interface between Pt<sub>2</sub>Ga<sub>3</sub> and GaP (110) by r2SCAN => γ<sub>int</sub> 1.00 J/m^2
barium yttrium telluride (BaY<sub>2</sub>Te<sub>4</sub>) (space group Pnma), yttrium self-interstitial, in the growth that favours it most by r2SCAN+rVV10 with HSE06 band edges => formation energy (charge +3, Fermi level at VBM) -1.41 eV, formation energy (charge +1, Fermi level at VBM) 0.61 eV
VAuGa (space group P4/nmm) by r2SCAN => elastic constant C<sub>11</sub> 141 GPa, elastic constant C<sub>12</sub> 92.6 GPa, elastic constant C<sub>13</sub> 95.8 GPa, elastic constant C<sub>33</sub> 198 GPa, elastic constant C<sub>44</sub> 30.9 GPa, elastic constant C<sub>66</sub> 69.7 GPa
YSO (space group Cmce) by HSE06 => lattice parameter a 12.42 Å, lattice constant b 5.646 Å, unit cell dimension c 5.643 Å
La<sub>4</sub>Sb<sub>2</sub>PS (space group P2/m) by r2SCAN+rVV10 => La 5d contribution to N(E<sub>F</sub>) in states per eV per La atom 0.43, La 4f contribution to N(E<sub>F</sub>) in states per eV per La atom 0.066, Sb 5s contribution to N(E<sub>F</sub>) in states per eV per Sb atom 0.001, Sb 5p contribution to N(E<sub>F</sub>) in states per eV per Sb atom 0.094, P 3p contribution to N(E<sub>F</sub>) in states per eV per P atom 0.066, S 3p contribution to N(E<sub>F</sub>) in states per eV per S atom 0.038
USeTe (space group Pnma), (110) slab, 7.3 Å film by PBEsol => computed band gap 0.00 eV
calcium yttrium silicide (CaY<sub>3</sub>Si<sub>8</sub>) (space group P-4m2) by r2SCAN => unscreened free-carrier plasma energy ħω_p 4.69 eV, lowest principal unscreened plasma frequency 3.45 eV, energy of the lowest-lying plasmon 15.74 eV, −ε<sub>1</sub>/ε<sub>2</sub> at 633 nm 0.21, solar absorptance α<sub>s</sub> (opaque) 38 %, luminous transmittance of a 10 nm thick film 24 %
Cs<sub>3</sub>SbS<sub>3</sub> (space group R3m) by r2SCAN+D4 => orientationally averaged effective hole mass (harmonic average) 2.558 m0
AgIrBr<sub>2</sub>F<sub>4</sub> (space group P-1) by r2SCAN => formation energy per atom -1.18 eV per atom
intermetallic SmTl<sub>3</sub> (space group Pm-3m) by r2SCAN => K<sub>0</sub> 55 GPa
intermetallic Zr<sub>3</sub>Ru (space group P4/mmm) by r2SCAN => K<sub>0</sub> 123 GPa
HfN2O6F2 (space group P-3m1) by rVV10 => lowest zone-center optical phonon frequency (negative if imaginary) -103.2 cm^-1
I4/mmm TaNi2(001) on F-43m CdSe(100) by r2SCAN+rVV10 => shortest interatomic distance across the interface 2.47 Å, dipole-induced potential shift at the interface -1.10 eV
Ti<sub>3</sub>GeN<sub>2</sub> (space group P6<sub>3</sub>/mmc), (10-10) slab by r2SCAN => γ<sub>surf</sub> 1.60 J/m^2
sodium tetratungstate (space group C2/m), electrons as charge carriers by HSE06+SOC => Seebeck coefficient (1e+18 cm⁻³ doping, 300 K) -554 uV/K, Seebeck coefficient (1e+19 cm⁻³ doping, 300 K) -356 uV/K, Seebeck coefficient (1e+20 cm⁻³ doping, 300 K) -161 uV/K, Seebeck coefficient (1e+21 cm⁻³ doping, 300 K) -24 uV/K
intermetallic CoRhIr<sub>2</sub> (space group Cm) by r2SCAN => worst-axis resistivity scaling figure of merit ρ<sub>0</sub> × λ 15.6 ×10⁻¹⁶ Ω m²
RuSbTe (space group P21), (100) surface, ending in SbTe over 2 Ru, from the bulk band edges by r2SCAN => surface IP 4.94 eV
Cd3STe2 (space group Imm2), -3% biaxial strain in the (001) plane, other dimensions held by r2SCAN => lowest zone-center optical phonon frequency (negative if imaginary) 27.98 cm^-1
cadmium lead telluride (Cd<sub>4</sub>PbTe<sub>5</sub>) (space group R-3m) by r2SCAN => lattice parameter a 4.356 Å, unit cell dimension c 53.51 Å, density ρ 7.334 g cm⁻³, average nearest-neighbour interatomic distance 3.059 Å, distance from cadmium to the closest atom in its first coordination shell 3.031 Å, longest Cd bond length in the first coordination shell 3.075 Å
β-Al1.5Ga0.5O3/β-Al1.25Ga0.75O3 on β-Al1.25Ga0.75O3(010) by a dielectric-dependent hybrid+SOC (remark: this method failed a lab check: barrier for holes) => valence band offset ΔE<sub>v</sub> (positive if lower in β-Al<sub>1.25</sub>Ga<sub>0.75</sub>O<sub>3</sub>) -0.078 eV
francium molybdenum sulfide (Fr<sub>3</sub>MoS<sub>4</sub>) (space group Pmmn) by r2SCAN+rVV10 => n(Mo 4d) per atom summed over filled states 4.9, n(S 3p) per atom summed over filled states 4.8, band center ε_3p − E<sub>F</sub> of occupied S states -3.39 eV
MgSb4Te7 (space group P-3m1), (0001) surface, ending in Te over Sb, Te and Mg, from the bulk band edges by r2SCAN+rVV10 => surface IP 4.61 eV
Ba3HfTi2O9 (space group P-3m1), electrons by r2SCAN+SOC => maximum S²σ/τ at 300 K 27 ×10¹⁰ W/(m K² s), maximum S²σ/τ at 600 K 65 ×10¹⁰ W/(m K² s), maximum S²σ/τ at 900 K 91 ×10¹⁰ W/(m K² s)
CaIr(BO<sub>3</sub>)<sub>2</sub> (space group R-3), at 300 K by r2SCAN => v<sub>median</sub> of heat carriers along the axis of smallest κ 2.2 km s⁻¹, median phonon lifetime (heat-carrying modes, minimum-κ direction) 22 ps
titanium chromium selenide (TiCrSe<sub>2</sub>) (space group P-31m) by PET-OMat-S (machine-learned potential) (remark: doubtful: it relaxed to a cell whose proportions differ from the given one's by over 8%) => lowest zone-center optical phonon frequency (negative if imaginary) 79.95 cm^-1
potassium palladium oxide (K<sub>2</sub>PdO<sub>2</sub>) (space group Cmc2<sub>1</sub>) by PBEsol => strong-absorption edge at α = 10 × 10⁴ cm⁻¹ 3.390 eV, index of refraction at 589 nm 2.503, index of refraction at 193 nm 1.262, imaginary part of the refractive index at 193 nm 1.044
Sc<sub>6</sub>TeO<sub>12</sub> (space group R-3), scandium vacancy defect by HSE06 (remark: further charges may be stable) => acceptor ionization energy (-1/0) 1.94 eV, transition level ε(-1/0) measured down from the CBM 3.46 eV, transition level ε(-3/-1) measured from the VBM 1.97 eV, transition level ε(-3/-1) measured down from the CBM 3.44 eV
potassium actinium cadmium oxide (K<sub>4</sub>Ac<sub>3</sub>CdO<sub>8</sub>) (space group C2/m) by r2SCAN => saturation magnetization 0.038 T, spin polarization ratio at the Fermi level -98 %
tetragonal PTO (space group P4mm) by HISS => computed E<sub>g</sub>^dir 4.511 eV
LaSeF (10-10) [P6<sub>3</sub>/mmc]/Ag<sub>2</sub>ZnSiS<sub>4</sub> (010) [Pc] by r2SCAN+rVV10 => work of separation W<sub>sep</sub> 0.407 J/m^2, shortest interatomic distance across the interface 2.03 Å, dipole-induced potential shift at the interface -0.934 eV
CaW<sub>2</sub>O<sub>2</sub>(PO<sub>4</sub>)<sub>2</sub> (space group Fddd) by r2SCAN+U => formation energy per atom -2.49 eV per atom
ZnInAlTeSe<sub>3</sub> (space group P1) by r2SCAN+SOC => number density of carriers of each sign without doping at 900 K 9.5e+14 per cm³